First-principles data

According to DFT (r2SCAN), the (01$\bar{1}$2) facet of Ca$_4$IrO$_6$ in No. 167 (top layer half a layer of Ca, then O) has a local magnetic moment of the topmost Ir atoms of 0.45 μB.
At the r²SCAN+U level, the (103) facet of Ti$_2$O$_3$ (titanium(III) oxide) in No. 71 (top layer TiO, then O) shows a local magnetic moment of the topmost Ti atoms of 0.67 μB.